Computed values

When In2Ni3Sn3 (R-3m) is calculated with MACE-MPA-0 (machine-learned potential), the GH is 17.30 GPa, the modulus of elasticity (Hill average) is 47.99 GPa, the elastic constant C11 is 76.91 GPa, the elastic constant C12 is 59.45 GPa, the elastic constant C13 is 64.39 GPa and the elastic constant C33 is 132.3 GPa.

We ran MACE-MPA-0 (machine-learned potential) on In5Lu3 (Cmmm) and found that its GH is 25.28 GPa, its modulus of elasticity (Hill average) is 65.27 GPa, its polycrystalline Poisson's ratio ν (Hill average) is 0.291, its longitudinal wave velocity of the polycrystalline aggregate is 3.065 km s⁻¹, its polycrystalline transverse sound velocity is 1.664 km s⁻¹ and its Debye temperature ΘD from the average sound velocity is 189.1 K.

When ordered AgScS0.5Se1.5 (C2) is calculated with PET-OMat-S (machine-learned potential), the GH is 7.96 GPa, the modulus of elasticity (Hill average) is 22.65 GPa, the max. Γ phonon freq. (computed cell) is 329.9 cm^-1, the polycrystalline Poisson's ratio ν (Hill average) is 0.422, the longitudinal wave velocity of the polycrystalline aggregate is 3.675 km s⁻¹ and the polycrystalline transverse sound velocity is 1.348 km s⁻¹.

We ran SevenNet-l3i5 (machine-learned potential) on AuPt5 (P-62m) and found that its GH is 48.03 GPa, its modulus of elasticity (Hill average) is 133.3 GPa, its elastic constant C11 is 265.4 GPa, its elastic constant C12 is 169.9 GPa, its elastic constant C13 is 155.6 GPa and its elastic constant C33 is 295.4 GPa.

When AgBiRb2 (Cmcm) is calculated with PBEsol, the GH is 6.88 GPa, the modulus of elasticity (Hill average) is 17.97 GPa, the polycrystalline Poisson's ratio ν (Hill average) is 0.307, the longitudinal wave velocity of the polycrystalline aggregate is 2.158 km s⁻¹ and the polycrystalline transverse sound velocity is 1.140 km s⁻¹.

When ordered Al0.5In0.5P0.5Sb0.5 (Pm) is calculated with MACE-MPA-0 (machine-learned potential), the GH is 24.99 GPa, the modulus of elasticity (Hill average) is 65.57 GPa, the polycrystalline Poisson's ratio ν (Hill average) is 0.312, the Vickers hardness HV from an empirical formula is 3.773 GPa, the longitudinal wave velocity of the polycrystalline aggregate is 4.538 km s⁻¹ and the polycrystalline transverse sound velocity is 2.372 km s⁻¹.

When Cu2InScO4 (C2/m) is calculated with PET-OMAD-S (machine-learned potential), the GH is 36.08 GPa, the modulus of elasticity (Hill average) is 99.56 GPa, the polycrystalline Poisson's ratio ν (Hill average) is 0.380, the longitudinal wave velocity of the polycrystalline aggregate is 5.792 km s⁻¹, the polycrystalline transverse sound velocity is 2.551 km s⁻¹ and the Debye temperature ΘD from the average sound velocity is 363.4 K.

When BaCuSb (P63/mmc) is calculated with PBEsol, the GH is 31.50 GPa, the modulus of elasticity (Hill average) is 78.20 GPa, the elastic constant C11 is 105.1 GPa, the elastic constant C12 is 32.05 GPa, the elastic constant C13 is 30.77 GPa and the elastic constant C33 is 66.84 GPa.